Compound; Symmetry; Theory; Formation energy of a 5 nm particle, from slabs that a learned potential relaxed and DFT didn't [eV per atom]
Sr2IrO4 (distrontium iridium tetroxide); No. 189; r²SCAN, with faces that a learned potential relaxed and DFT didn't; -1.993